First-principles data

compound  space group  theory  magnetisation [T]  spin polarisation at Fermi level [%]
InAuNi4  F-43m  r2SCAN  0.23  -45
SrCuVSe3  P21/m  r2SCAN  0.18  100